Calculated properties

crystal  space group  system  method  DOS near E_F (about ±0.2 eV) [states/eV per atom]
W2V5  R-3m, no. 166  -  HISS  0.850
Al5NiCoRu3  P4mm, no. 99  P = 12 GPa  TM  0.515